First-principles data

Compound & Symmetry & Functional & Result \\
\hline
Tl2CuNiF6 & P4/mmm & r2SCAN+U & energy separation to the next valence band of the same spin 0.00 eV \\
Pu3Si2 & P2_1/c & r²SCAN & Fermi-level DOS including spin-orbit effects 1.34 per eV per atom \\